Simulation summary

PBE run on Th2N2S in P-3m1 finished: total magnetic moment per formula unit = 0.00 μB
r²SCAN+rVV10 run on Sn2Se3 in C2/m finished: net moment per formula unit = 0.00 μB
r²SCAN+rVV10 run on CsBa6HfRu4O18 in P-3m1 (remark: the magnetic order is undecided) finished: total magnetic moment = 1.00 μB/formula unit
LDA run on LiRuBi2O6 in R3 (remark: not the ground state) finished: total spin moment per formula unit = 1.20 μB
revTPSS run on Mn3Fe2Pt in P3m1 (remark: not the ground state) finished: net moment = 16.69 μB/formula unit
r²SCAN+rVV10 run on Be2TeSe in I-42d finished: magnetic moment per formula unit = 0.00 μB
r²SCAN run on LaPtNbO6 in P-1 finished: net moment per formula unit = 0.00 μB
PBE+U run on Co11CuO16 in P2/m (remark: other calculations of this phase find no net moment) finished: magnetic moment = 2.0 μB per formula unit
r²SCAN run on V4GeBC2 in P-6m2 finished: total magnetization = 0.00 μB per formula unit
r²SCAN+rVV10 run on B2SO6 in P21/c finished: net magnetic moment = 0.00 μB per formula unit
PBE run on Ni2ZnSn in Fm-3m finished: total magnetic moment = 0.00 μB per formula unit
r²SCAN run on L10 NiFe finished: total spin moment = 3.51 μB per formula unit
r²SCAN+D4 run on C2H4O2N2 in P-1 finished: magnetic moment per formula unit = 0.00 μB
r²SCAN run on Ti4V2Au5C5 in P63/mmc finished: net moment = 0.00 μB/formula unit
PBEsol run on La7Ir2P6 in P-3m1 finished: total spin moment per formula unit = 0.00 μB
r²SCAN run on CaB2C6 in Amm2 finished: total magnetization = 0.00 μB per formula unit
r²SCAN run on Lu3MnO6 in Cmc2_1 finished: total magnetic moment = 0.00 μB per formula unit
r²SCAN run on RbCu4S3 in P4/mmm finished: net magnetic moment = 0.00 μB/formula unit
WC run on Fe5Co3Ni2 in P4/mmm finished: total spin moment = 19.91 μB per formula unit
r²SCAN+rVV10 run on Rb2TcBr6 in Fm-3m finished: magnetic moment = 0.00 μB per formula unit
revTPSS run on beta-FeSe in P4/nmm (remark: in its own antiferromagnetic order) finished: total magnetic moment = 0.00 μB/formula unit
r²SCAN+rVV10 run on CdInTe2 in I-42m finished: net moment m per formula unit = 0.00 μB
r²SCAN run on LaSc(BH4)6 in Fm-3 finished: net moment = 0.00 μB/formula unit
r²SCAN run on Cr2IrPt in Cmcm finished: total spin moment = 0.00 μB/formula unit
r²SCAN+rVV10 run on MnAs4S7 in C2/m finished: magnetic moment = 0.00 μB per formula unit
r²SCAN run on KMn2N2 in I4/mmm finished: total spin moment per formula unit = 0.00 μB
r²SCAN run on YHfPt2In in P4_2/mnm finished: net moment per formula unit = 0.00 μB
r²SCAN run on Hf2TaO2N3 in Cmcm finished: net magnetic moment = 0.00 μB per formula unit
r²SCAN run on Co24OsPt23 in Cmmm finished: net moment = 59.33 μB/formula unit
r²SCAN run on Ta5B6 in Cmmm finished: magnetic moment = 0.00 μB per formula unit
PBE run on LiPd in P-6m2 finished: total magnetic moment per formula unit = 0.00 μB
r²SCAN run on GeF2 in P212121 finished: magnetic moment = 0.00 μB/formula unit